Formula  Symmetry  System  Method  Remark  Result
Y(SeO3)F  P2_1/m, #11  conduction electrons  HSE06 + spin-orbit coupling  -  highest power factor over relaxation time (300 K) 6.9 ×10¹⁰ W/(m K² s); highest power factor over relaxation time (600 K) 18 ×10¹⁰ W/(m K² s); highest power factor over relaxation time (900 K) 30 ×10¹⁰ W/(m K² s)
zircon-type holmium orthovanadate  -  hole-type charge carriers  DFT-HSE06  -  highest power factor over relaxation time (300 K) 14 ×10¹⁰ W/(m K² s); highest power factor over relaxation time (600 K) 41 ×10¹⁰ W/(m K² s); highest power factor over relaxation time (900 K) 57 ×10¹⁰ W/(m K² s)
tellurium trioxide  Pnna, #52  hole-type charge carriers  HSE06 + spin-orbit coupling  -  highest power factor over relaxation time (300 K) 9.8 ×10¹⁰ W/(m K² s); highest power factor over relaxation time (600 K) 22 ×10¹⁰ W/(m K² s); highest power factor over relaxation time (900 K) 26 ×10¹⁰ W/(m K² s)
AuScSnTe3  P2_1/m, #11  conduction electrons  r2SCAN + spin-orbit coupling  The undoped crystal's own electrons and holes change the coefficient by 10 μV/K or more up to 10¹⁸ per cm³ at 300 K, up to 10¹⁹ at 600 K and up to 10²⁰ at 900 K, and the second set's often at heavier doping and lower temperature too. Those values, of which some even have their sign reversed, hang on the gap, and on giving electrons and holes the same relaxation time. r2SCAN usually makes a gap too narrow. HSE06 gives these bands a gap of 0.54 eV  highest power factor over relaxation time (with a coefficient of at least 100 microvolt per K, 300 K) 9.8 ×10¹⁰ W/(m K² s)
Tl2PbZrSe4  C2/c, #15  hole-type charge carriers  r2SCAN + spin-orbit coupling  The undoped crystal's own electrons and holes change the coefficient by 10 μV/K or more up to 10¹⁸ per cm³ at 900 K, and the second set's often at heavier doping and lower temperature too. Those values hang on the gap, and on giving electrons and holes the same relaxation time. r2SCAN usually makes a gap too narrow. HSE06 gives these bands a gap of 0.82 eV  highest power factor over relaxation time (with a coefficient of at least 100 microvolt per K, 300 K) 2.5 ×10¹⁰ W/(m K² s); highest power factor over relaxation time (with a coefficient of at least 100 microvolt per K, 600 K) 6.6 ×10¹⁰ W/(m K² s); highest power factor over relaxation time (with a coefficient of at least 100 microvolt per K, 900 K) 15 ×10¹⁰ W/(m K² s)
Sb2F7  P2_1/m, #11  hole-type charge carriers  r2SCAN + spin-orbit coupling  -  highest power factor over relaxation time (300 K) 5.9 ×10¹⁰ W/(m K² s); highest power factor over relaxation time (600 K) 12 ×10¹⁰ W/(m K² s); highest power factor over relaxation time (900 K) 16 ×10¹⁰ W/(m K² s)
pyrite-type MgSe2  Pa-3, #205  hole-type charge carriers  HSE06 + spin-orbit coupling  -  highest power factor over relaxation time (300 K) 23 ×10¹⁰ W/(m K² s); highest power factor over relaxation time (600 K) 47 ×10¹⁰ W/(m K² s); highest power factor over relaxation time (900 K) 65 ×10¹⁰ W/(m K² s)
B8O  Cm, #8  conduction electrons  r2SCAN + spin-orbit coupling  -  highest power factor over relaxation time (300 K) 11 ×10¹⁰ W/(m K² s); highest power factor over relaxation time (600 K) 25 ×10¹⁰ W/(m K² s); highest power factor over relaxation time (900 K) 35 ×10¹⁰ W/(m K² s)
Y2Ag2Te3Se  Cm, #8  conduction electrons  HSE06 + spin-orbit coupling  -  highest power factor over relaxation time (300 K) 6.5 ×10¹⁰ W/(m K² s); highest power factor over relaxation time (600 K) 22 ×10¹⁰ W/(m K² s); highest power factor over relaxation time (900 K) 44 ×10¹⁰ W/(m K² s)
MgInGaSe4  I-4  holes  r2SCAN + spin-orbit coupling  -  highest power factor over relaxation time (300 K) 12 ×10¹⁰ W/(m K² s); highest power factor over relaxation time (600 K) 30 ×10¹⁰ W/(m K² s); highest power factor over relaxation time (900 K) 41 ×10¹⁰ W/(m K² s)
BiGeTe3  P-31m, #162  conduction electrons  HSE06 + spin-orbit coupling  -  highest power factor over relaxation time (300 K) 3.8 ×10¹⁰ W/(m K² s); highest power factor over relaxation time (600 K) 14 ×10¹⁰ W/(m K² s); highest power factor over relaxation time (900 K) 26 ×10¹⁰ W/(m K² s)
Ti(CO3)2  P21/c  holes  r2SCAN + spin-orbit coupling  -  highest power factor over relaxation time (300 K) 17 ×10¹⁰ W/(m K² s); highest power factor over relaxation time (600 K) 27 ×10¹⁰ W/(m K² s); highest power factor over relaxation time (900 K) 27 ×10¹⁰ W/(m K² s)
Ba6TeSe2S3  C2/m, #12  hole-type charge carriers  r2SCAN + spin-orbit coupling  -  highest power factor over relaxation time (300 K) 4.8 ×10¹⁰ W/(m K² s); highest power factor over relaxation time (600 K) 9.5 ×10¹⁰ W/(m K² s); highest power factor over relaxation time (900 K) 14 ×10¹⁰ W/(m K² s)
MgHg3Se4  I-42m, #121  hole-type charge carriers  HSE06 + spin-orbit coupling  -  highest power factor over relaxation time (with a coefficient of at least 100 microvolt per K, 300 K) 6.6 ×10¹⁰ W/(m K² s); highest power factor over relaxation time (with a coefficient of at least 100 microvolt per K, 600 K) 24 ×10¹⁰ W/(m K² s)
Cu2ZnGeTe2S2  C2, #5  conduction electrons  HSE06 + spin-orbit coupling  -  highest power factor over relaxation time (300 K) 5.6 ×10¹⁰ W/(m K² s); highest power factor over relaxation time (600 K) 15 ×10¹⁰ W/(m K² s); highest power factor over relaxation time (900 K) 26 ×10¹⁰ W/(m K² s)
CaSn2O5  Cmcm, #63  conduction electrons  HSE06 + spin-orbit coupling  -  highest power factor over relaxation time (300 K) 2.3 ×10¹⁰ W/(m K² s); highest power factor over relaxation time (600 K) 6.3 ×10¹⁰ W/(m K² s); highest power factor over relaxation time (900 K) 11 ×10¹⁰ W/(m K² s)
wurtzite zinc telluride  -  conduction electrons  r2SCAN + spin-orbit coupling  -  highest power factor over relaxation time (with a coefficient of at least 100 microvolt per K, 300 K) 3.0 ×10¹⁰ W/(m K² s); highest power factor over relaxation time (with a coefficient of at least 100 microvolt per K, 600 K) 71 ×10¹⁰ W/(m K² s)
Ca3Te2Se  Immm  holes  HSE06 + spin-orbit coupling  -  highest power factor over relaxation time (with a coefficient of at least 100 microvolt per K, 300 K) 2.9 ×10¹⁰ W/(m K² s)
Ge5Te4Se  I4/mmm, #139  conduction electrons  HSE06 + spin-orbit coupling  -  highest power factor over relaxation time (600 K) 100 ×10¹⁰ W/(m K² s); highest power factor over relaxation time (900 K) 190 ×10¹⁰ W/(m K² s)
BaGa4O7  P6_3/m, #176  conduction electrons  r2SCAN + spin-orbit coupling  -  highest power factor over relaxation time (300 K) 2.3 ×10¹⁰ W/(m K² s); highest power factor over relaxation time (900 K) 12 ×10¹⁰ W/(m K² s)
KTaB2O6  Pmn21  electrons  HSE06 + spin-orbit coupling  -  highest power factor over relaxation time (300 K) 7.3 ×10¹⁰ W/(m K² s); highest power factor over relaxation time (600 K) 21 ×10¹⁰ W/(m K² s); highest power factor over relaxation time (900 K) 37 ×10¹⁰ W/(m K² s)
SrGeSe2  Pmc2_1, #26  hole-type charge carriers  HSE06 + spin-orbit coupling  -  highest power factor over relaxation time (with a coefficient of at least 100 microvolt per K, 300 K) 8.6 ×10¹⁰ W/(m K² s)
LaB2O4Cl  P-1, #2  conduction electrons  r2SCAN + spin-orbit coupling  The electrons are so heavy that they may hop rather than move in bands, which the calculation assumes  highest power factor over relaxation time (300 K) 1.6 ×10¹⁰ W/(m K² s); highest power factor over relaxation time (600 K) 1.3 ×10¹⁰ W/(m K² s); highest power factor over relaxation time (900 K) 1.1 ×10¹⁰ W/(m K² s)
aluminium niobate  C2/m, #12  conduction electrons  r2SCAN + spin-orbit coupling  -  highest power factor over relaxation time (300 K) 7.5 ×10¹⁰ W/(m K² s); highest power factor over relaxation time (600 K) 18 ×10¹⁰ W/(m K² s); highest power factor over relaxation time (900 K) 24 ×10¹⁰ W/(m K² s)
Mg2TiSnO6  R3, #146  conduction electrons  HSE06 + spin-orbit coupling  -  highest power factor over relaxation time (300 K) 15 ×10¹⁰ W/(m K² s); highest power factor over relaxation time (600 K) 29 ×10¹⁰ W/(m K² s); highest power factor over relaxation time (900 K) 34 ×10¹⁰ W/(m K² s)
CsTbS2  P6_3/mmc, #194  hole-type charge carriers  r2SCAN + spin-orbit coupling  -  highest power factor over relaxation time (300 K) 7.9 ×10¹⁰ W/(m K² s); highest power factor over relaxation time (600 K) 21 ×10¹⁰ W/(m K² s); highest power factor over relaxation time (900 K) 37 ×10¹⁰ W/(m K² s)
Ga4AsP3  P-43m  holes  HSE06 + spin-orbit coupling  -  highest power factor over relaxation time (with a coefficient of at least 100 microvolt per K, 300 K) 10 ×10¹⁰ W/(m K² s)
Mo3Al8  C2/m, #12  conduction electrons  r2SCAN + spin-orbit coupling  The undoped crystal's own electrons and holes change the coefficient by 10 μV/K or more up to 10²⁰ per cm³ at 300 K, up to 10²⁰ at 600 K and up to 10²⁰ at 900 K, and the second set's often at heavier doping and lower temperature too. Those values hang on the overlap, and on giving electrons and holes the same relaxation time. HSE06 gives these bands a gap of 0.18 eV  highest power factor over relaxation time (300 K) 3.2 ×10¹⁰ W/(m K² s); highest power factor over relaxation time (600 K) 9.7 ×10¹⁰ W/(m K² s); highest power factor over relaxation time (900 K) 16 ×10¹⁰ W/(m K² s)
Sr3La4O9  Cc, #9  hole-type charge carriers  HSE06 + spin-orbit coupling  -  highest power factor over relaxation time (300 K) 9.0 ×10¹⁰ W/(m K² s); highest power factor over relaxation time (600 K) 11 ×10¹⁰ W/(m K² s); highest power factor over relaxation time (900 K) 13 ×10¹⁰ W/(m K² s)
Ba2Cu2O5  Pna2_1, #33  conduction electrons  r2SCAN + spin-orbit coupling  The undoped crystal's own electrons and holes change the coefficient by 10 μV/K or more up to 10¹⁸ per cm³ at 900 K, and the second set's often at heavier doping and lower temperature too. Those values hang on the gap, and on giving electrons and holes the same relaxation time. r2SCAN usually makes a gap too narrow; The electrons are so heavy that they may hop rather than move in bands, which the calculation assumes  highest power factor over relaxation time (300 K) 8.9 ×10¹⁰ W/(m K² s); highest power factor over relaxation time (600 K) 12 ×10¹⁰ W/(m K² s); highest power factor over relaxation time (900 K) 14 ×10¹⁰ W/(m K² s)
Ag2SnSe2S  Cmc21  electrons  r2SCAN + spin-orbit coupling  The undoped crystal's own electrons and holes change the coefficient by 10 μV/K or more up to 10¹⁸ per cm³ at 600 K and up to 10¹⁹ at 900 K, and the second set's often at heavier doping and lower temperature too. Those values hang on the gap, and on giving electrons and holes the same relaxation time. r2SCAN usually makes a gap too narrow. HSE06 gives these bands a gap of 0.80 eV  highest power factor over relaxation time (300 K) 1.0 ×10¹⁰ W/(m K² s); highest power factor over relaxation time (600 K) 2.8 ×10¹⁰ W/(m K² s); highest power factor over relaxation time (900 K) 5.0 ×10¹⁰ W/(m K² s)
indium(III) nitride  -  hole-type charge carriers  r2SCAN + spin-orbit coupling  The undoped crystal's own electrons and holes change the coefficient by 10 μV/K or more up to 10¹⁹ per cm³ at 300 K, up to 10²⁰ at 600 K and up to 10²⁰ at 900 K, and the second set's often at heavier doping and lower temperature too. Those values, of which some even have their sign reversed, hang on the gap, and on giving electrons and holes the same relaxation time. r2SCAN usually makes a gap too narrow. HSE06 gives these bands a gap of 0.68 eV  highest power factor over relaxation time (300 K) 12 ×10¹⁰ W/(m K² s); highest power factor over relaxation time (600 K) 34 ×10¹⁰ W/(m K² s); highest power factor over relaxation time (900 K) 57 ×10¹⁰ W/(m K² s)